rhombohedral Ga4HgP4Te [R3m, rhombohedral]
functional: OFR2
cell volume V (hexagonal axes): 669.3 Å³
number of atoms in the cell: 30
volume per atom: 22.31 Å³

orthorhombic niobium tungsten molybdenum silicide (NbWMo2Si8) [Pmmm, orthorhombic]
functional: r²SCAN
cell volume V: 164.1 Å³
number of atoms in the cell: 12

hexagonal CaCdSn intermetallic [P-62m, hexagonal]
functional: r²SCAN
cell volume V (Z = 3): 238.0 Å³

trigonal barium yttrium gold germanide (BaY2Au3Ge3) [P3m1, trigonal]
functional: PBE
cell volume V: 212.7 Å³
number of atoms in the cell: 9

monoclinic FeSbS [P2_1/c, monoclinic]
functional: PET-OMAD-S (machine-learned potential)
cell volume V: 191.6 Å³
number of atoms in the cell: 12

cubic Ga4SbAs3 [P-43m, cubic]
functional: GFN1-xTB (tight binding)
cell volume V: 202.6 Å³
number of formula units Z: 1
volume per atom: 25.33 Å³

orthorhombic sodium yttrium zirconium oxide (NaYZr2O6) [Amm2, orthorhombic]
functional: PBE
cell volume V: 285.3 Å³
number of formula units Z: 2

tetragonal hafnium copper germanide (HfCuGe2) [P4/nmm, tetragonal]
functional: r²SCAN
cell volume V (8 atoms): 128.7 Å³
volume per atom: 16.09 Å³

monoclinic yttrium aluminum germanide (Y3Al4Ge2) [C2/m, monoclinic]
functional: r²SCAN
cell volume V (Z = 2): 382.0 Å³

orthorhombic barium strontium oxide (Ba3SrO4) [Cmmm, orthorhombic]
functional: HISS
cell volume V: 319.6 Å³
number of formula units Z: 2

monoclinic barium strontium iron oxide (Ba3SrFe2O6) [C2, monoclinic]
functional: PBEsol
cell volume V: 384.0 Å³
number of formula units Z: 2

tetragonal lanthanum manganese zinc nitride (La6MnZnN2) [I4/mmm, tetragonal]
functional: PBEsol
cell volume V (Z = 2): 463.6 Å³

tetragonal tin cadmium oxide (SnCdO2) [P4mm, tetragonal]
functional: LDA
cell volume V: 64.22 Å³
number of formula units Z: 1

orthorhombic cobalt rhodium chloride (Co2RhCl6) [Pnnm, orthorhombic]
functional: r2SCAN+rVV10
cell volume V (Z = 2): 353.7 Å³
volume per atom: 19.65 Å³

orthorhombic WTaZrHfSi2 [Pmn2_1, orthorhombic]
functional: MACE-MPA-0 (machine-learned potential)
cell volume V: 206.0 Å³
number of formula units Z: 2
volume per atom: 17.16 Å³

Mo3S3Se2Te [P3m1]
functional: vdW-DF3-opt2
cell volume V: 177.5 Å³
number of atoms in the cell: 9
volume per atom: 19.72 Å³

trigonal Be3Cd3S5Se [P3m1, trigonal]
functional: PET-MAD-S 1.6 (machine-learned potential)
cell volume V: 240.8 Å³
number of formula units Z: 1
volume per atom: 20.07 Å³

cubic KSrBi intermetallic [F-43m, cubic]
functional: LDA
cell volume V (Z = 4): 497.9 Å³
volume per atom: 41.49 Å³

cubic silver indium ditelluride [Fm-3m, cubic]
functional: r²SCAN
cell volume V (Z = 4): 419.5 Å³

monoclinic hafnium titanium oxide (Hf2TiO) [Cc, monoclinic]
functional: HSE06
cell volume V: 256.2 Å³
number of atoms in the cell: 16

tetragonal RhNiIn2 intermetallic [P4/mmm, tetragonal]
functional: r2SCAN+rVV10
cell volume V (4 atoms): 62.90 Å³

tetragonal lanthanum aluminum germanide (LaAl3Ge) [P4/mmm, tetragonal]
functional: PBE
cell volume V: 210.6 Å³
number of atoms in the cell: 10
volume per atom: 21.06 Å³

Nb4B2SnSe [Amm2]
functional: r²SCAN
cell volume V: 253.4 Å³
number of atoms in the cell: 16

tetragonal MnCs2F2Br4 [I4/mmm, tetragonal]
functional: WC
cell volume V: 550.3 Å³
number of atoms in the cell: 18
volume per atom: 30.57 Å³

monoclinic HfZrSe2Te2 [P2/m, monoclinic]
functional: optB86b-vdW
cell volume V: 165.9 Å³
number of formula units Z: 1

orthorhombic barium platinum oxide (Ba2PtO4) [Pbam, orthorhombic]
functional: r2SCAN+rVV10
cell volume V (14 atoms): 222.6 Å³

triclinic indium tantalum oxide (In4Ta2O11) [P-1, triclinic]
functional: SevenNet-0 (machine-learned potential)
cell volume V (Z = 2): 446.8 Å³

tetragonal Sn4BiPTe4 [I4, tetragonal]
functional: r²SCAN
cell volume V: 625.6 Å³
number of atoms in the cell: 20

trigonal Hg4SeTe3 [P3m1, trigonal]
functional: HSE06
cell volume V: 271.2 Å³
number of atoms in the cell: 8
volume per atom: 33.90 Å³

SnWO5 [I4mm]
functional: PBEsol
cell volume V (14 atoms): 260.3 Å³

Pt2TeS3 [P-3m1]
functional: HSE06+D3(BJ)
remark: doubtful: it relaxed to a cell whose proportions differ from the given one's by over 8%
cell volume V (12 atoms): 228.3 Å³

hexagonal zirconium titanium nitride (Zr2TiN) [P6_3/mmc, hexagonal]
functional: r²SCAN
cell volume V: 134.4 Å³
number of formula units Z: 2